Computed values

With PBEsol, we obtain for the Ti-Co-Ir-Al compound Ti$_{4}$CoIrAl$_{4}$ (P$\bar{1}$) (remark: doubtful: it relaxed to a cell whose proportions differ from the given one's by over 8%; another spin order may be lower) a net moment of 0.57 μB/formula unit.
Calculations on silver iron tin selenide (Ag$_{2}$FeSnSe$_{4}$) (I$\bar{4}$) with r²SCAN yield a net moment of 0.00 μB/formula unit.
Calculations on AgNiS$_{2}$O$_{8}$ (R$\bar{3}$) with r²SCAN yield a net moment of 0.00 μB/formula unit.
With r²SCAN, we obtain for strontium iron vanadium oxide (Sr$_{3}$Fe$_{2}$VO$_{8}$) (P1) (remark: another spin order may be lower) a net moment of 3.99 μB/formula unit.
With HSE06, we obtain for CdRuF6 (R-3) a net moment of 2.0 μB/formula unit.
Calculations on langasite-type ZrGa$_{5}$La$_{3}$O$_{14}$ with HSE06 yield a net moment of 0.00 μB/formula unit.
With PBEsol+SOC, we obtain for half-Heusler BiPdGd (remark: other calculations of this phase find no net moment) a net moment of 6.95 μB/formula unit.
Calculations on L12 NiFe$_{3}$ with revTPSS yield a net moment of 7.04 μB/formula unit.
With LDA (VWN), we obtain for the V-Cr-Fe compound V$_{4}$CrFe$_{3}$ (P4/mmm) (remark: another spin order may be lower) a net moment of 1.07 μB/formula unit.
With PBEsol, we obtain for strontium calcium phosphide (SrCaP) (R3m) a net moment of 0.00 μB/formula unit.
With r2SCAN+rVV10, we obtain for Mg$_{8}$Te$_{7}$S (P$\bar{4}$3m) a net moment of 0.00 μB/formula unit.
With RPBE, we obtain for Mn$_{3}$Sm$_{2}$Sb$_{4}$S$_{12}$ (C2/m) (remark: in its own antiferromagnetic order; 4f moments left out) a net moment of 0.00 μB/formula unit.
Calculations on SrGa2As2 (P21/c) with r2SCAN+rVV10 yield a net moment of 0.00 μB/formula unit.
Calculations on NbSbO$_{4}$ (C2/c) with r²SCAN yield a net moment of 0.00 μB/formula unit.
With r²SCAN, we obtain for BeB2C2 (Pmmn) a net moment of 0.00 μB/formula unit.
With r2SCAN+rVV10, we obtain for lanthanum nitride (La$_{6}$N$_{5}$) (C2/m) a net moment of 1.07 μB/formula unit.